{"compound": "ZnO", "space_group": "I4cm", "system": "-1.5% biaxial strain in the (110) plane", "experimental value": "unstrained ZnO (P63mc): band gap 3.2 eV (300 K)", "method": "optB88-vdW", "computed min. direct gap [eV]": 1.184}
{"compound": "Fm-3m ZrO2(110) on F-43m ZnSe(110)", "method": "r2SCAN+rVV10 with HSE06 band edges", "valence band discontinuity ΔE_v (positive if higher in ZrO2) [eV]": -2.11, "conduction band discontinuity ΔE_c (positive if higher in ZrO2) [eV]": 0.541}
{"compound": "sodium copper selenide (NaCuSe3)", "space_group": "No. 15", "method": "r2SCAN meta-GGA", "free-carrier plasma frequency [eV]": 3.33, "root mean square (RMS) electron velocity on the Fermi surface [×10⁵ m/s]": 5.82, "ρλ [×10⁻¹⁶ Ω m²]": 28.1, "minimum plasma energy ħω_p [eV]": 1.61, "plasma frequency along the direction where it is highest [eV]": 5.02, "ρλ product along the best axis [×10⁻¹⁶ Ω m²]": 13.2}
{"compound": "YZn4Si2", "space_group": "Cmmm", "method": "r2SCAN meta-GGA", "heat of formation [eV/atom]": -0.26}
{"compound": "O5SZn2", "space_group": "No. 12", "method": "r2SCAN meta-GGA", "remark": "has imaginary modes; without LO-TO splitting", "top zone-centre optical mode [cm-1]": 1196}
{"compound": "GeKNaO3 (0 1 0) surface", "space_group": "No. 33", "system": "K-terminated, with O beneath, from the bulk band edges", "method": "r2SCAN meta-GGA", "valence band maximum below the vacuum level [eV]": 3.80}
{"compound": "ZnSb2O6 (zinc antimonate)", "space_group": "No. 162", "method": "r2SCAN meta-GGA", "heat of formation [eV/atom]": -1.52}
{"compound": "lanthanum yttrium scandium selenide (LaY2ScSe6)", "space_group": "No. 146", "method": "r2SCAN+rVV10", "unsigned quadrupole coupling constant (QCC) of Sc [MHz]": 1.28, "highest ν_NQR(Sc) [MHz]": 0.275}
{"compound": "calcium manganese gallium oxide (CaMn3Ga4O12)", "space_group": "No. 204", "method": "r2SCAN+U", "highest ν_NQR(O) [MHz]": 1.03}
{"compound": "cesium bismuth tin sulfide (Cs2Bi2SnS6)", "space_group": "No. 12", "method": "r2SCAN+rVV10", "E_hull [meV per atom]": 19, "atomisation energy per atom [eV/atom]": 3.43, "density [g/cc]": 4.88, "SOC-corrected formation energy [eV/atom]": -0.764}
{"compound": "Mg4TeSe3", "space_group": "R3m", "system": "interstitial H, in the growth that favours it most", "method": "r2SCAN+rVV10 with HSE06 band edges", "remark": "further charges may be stable", "formation energy in the +1 charge state with the Fermi level at the valence band maximum [eV]": 1.03, "formation energy in the -1 charge state with the Fermi level at the valence band maximum [eV]": 2.84}
{"compound": "ThCo2Sn2", "space_group": "P4/nmm", "method": "r2SCAN meta-GGA", "density [g/cc]": 9.79, "decomposition energy (negative if stable) [meV per atom]": 89, "atomisation energy per atom [eV/atom]": 4.64, "DOS(E_F) [per eV per atom]": 0.57}